Simulation summary

Formula	Symmetry	Method	Result
tetragonal Na$_{3}$Ag$_{2}$	P4/mmm, tetragonal	GGA-PBEsol	unit cell volume 240.2 Å³; number of formula units Z 2
rhombohedral AlVO$_{3}$	R$\bar{3}$, rhombohedral	r²SCAN+U	volume of the conventional unit cell (hexagonal axes) 279.9 Å³; number of formula units Z 6
orthorhombic sodium hexafluorohafnate(IV) (Na$_{2}$HfF$_{6}$)	Immm, orthorhombic	r²SCAN-L	conventional cell volume 218.3 Å³; number of atoms in the cell 18
rhombohedral RuZr	R$\bar{3}$m, rhombohedral	LDA	volume of the conventional unit cell (hexagonal axes, 6 atoms) 99.19 Å³
orthorhombic SnGeSeTe	Pmn2$_{1}$, orthorhombic	LDA	cell volume V 206.8 Å³; number of formula units Z 2
monoclinic CsRbGaInO$_{4}$	P2/m, monoclinic	r²SCAN+D3(BJ)	cell volume V 119.9 Å³; number of atoms in the cell 8
tetragonal lanthanum orthoniobate (LaNbO$_{4}$)	I4$_{1}$/amd, tetragonal	MACE-MPA-0 (machine-learned potential)	cell volume (24 atoms) 406.7 Å³; volume per atom 16.95 Å³
Hf2PdCu	P4/mmm	r²SCAN	volume of the conventional unit cell 69.48 Å³; number of atoms in the cell 4
B2 LaAg	-	r²SCAN+rVV10	cell volume V (2 atoms) 54.48 Å³
tetragonal Pt$_{2}$CuAl	P4/mmm, tetragonal	SevenNet-0 (machine-learned potential)	volume of the unit cell (4 atoms) 56.62 Å³
NiS2	P21/c	rVV10	unit cell volume (6 atoms) 104.0 Å³
Ir2NbVO8	Pmmm	LDA	volume of the conventional unit cell (Z = 1) 125.3 Å³